When Ba3Bi2O (space group #63) is calculated with r2SCAN+rVV10, the conventional cell volume (Z = 4) is 842.2 Å³ and the volume per atom is 35.09 Å³. We ran MACE-MPA-0 (machine-learned potential) on Sn4S5 (space group #87) and found that its conventional cell volume (18 atoms) is 447.0 Å³. When NbIrGe (space group P-42m) is calculated with HSE, the conventional cell volume is 217.0 Å³ and the number of atoms in the cell is 12. We ran GGA-PBEsol on Cd3Se2Te (space group #44) and found that its conventional cell volume is 360.2 Å³ and its number of atoms in the cell is 12. When C16H11ClO (space group #1) is calculated with HSE06+D3, the conventional cell volume is 298.5 Å³ and the number of atoms in the cell is 29. When hexagonal BaBr2 (space group P-62m) is calculated with r2SCAN+rVV10, the conventional cell volume is 300.6 Å³, the number of atoms in the cell is 9 and the volume per atom is 33.40 Å³. When yttrium selenide fluoride (space group #139) is calculated with r²SCAN, the conventional cell volume (24 atoms) is 611.5 Å³ and the volume per atom is 25.48 Å³. When Cs2LiAgBr2Cl2 (space group #25) is calculated with rVV10, the conventional cell volume is 255.0 Å³, the number of atoms in the cell is 8 and the volume per atom is 31.87 Å³. When Sr5Bi2 (space group C2/c) is calculated with r2SCAN+rVV10, the conventional cell volume (Z = 4) is 1192 Å³. When FeCo5Ga4 (space group R-3m) is calculated with r²SCAN, the conventional cell volume (hexagonal axes) is 347.7 Å³ and the number of atoms in the cell is 30. We ran GGA-PBEsol on In4AlAs3Sb2 (space group #160) and found that its conventional cell volume (hexagonal axes) is 887.1 Å³ and its number of formula units Z is 3. We ran GGA-PBE on Al4AsPSe3 (space group #187) and found that its conventional cell volume (Z = 1) is 199.5 Å³. We ran r²SCAN on Ti13Nb3N16 (space group #221) and found that its conventional cell volume is 623.4 Å³ and its number of formula units Z is 2. When HfMoNb (space group #107) is calculated with PET-OMAD-S (machine-learned potential), the conventional cell volume is 106.9 Å³ and the number of atoms in the cell is 6. We ran MACE-MPA-0 (machine-learned potential) on TiCu (space group P-6m2) and found that its conventional cell volume is 29.08 Å³ and its number of formula units Z is 1. We ran vdW-DF3-opt2 on defect chalcopyrite cadmium gallium sulfide and found that its conventional cell volume is 314.2 Å³ and its number of formula units Z is 2. When Tl2SBr2Cl4 (space group #139) is calculated with optPBE-vdW, the conventional cell volume is 511.5 Å³ and the number of formula units Z is 2. When Y4InN5 (space group #12) is calculated with r²SCAN, the conventional cell volume (20 atoms) is 285.6 Å³. When TaPt2Se6 (space group #12) is calculated with optB88-vdW, the conventional cell volume is 413.3 Å³, the number of atoms in the cell is 18 and the volume per atom is 22.96 Å³. When GaTi3N2 (space group P63/mmc) is calculated with r²SCAN, the conventional cell volume is 141.1 Å³ and the number of atoms in the cell is 12. We ran vdW-DF3-opt1 on Ta2SiC (space group #194) and found that its conventional cell volume (Z = 2) is 109.2 Å³. When NaAuSi (space group #187) is calculated with r²SCAN, the conventional cell volume (Z = 2) is 116.2 Å³ and the volume per atom is 19.37 Å³. When La2Ni2I (space group #187) is calculated with GGA-PBEsol, the conventional cell volume (Z = 1) is 124.4 Å³. When Na2HgI4 (space group #82) is calculated with r²SCAN, the conventional cell volume is 612.1 Å³ and the number of formula units Z is 2.